formula	space group	functional	result
LiHfPtGa	F-43m	HSE06	unit-cell volume (16 atoms) 245.2 Å³
orthorhombic Mn$_2$FeCo	Imm2, No. 44	LDA	unit cell volume (8 atoms) 82.50 Å³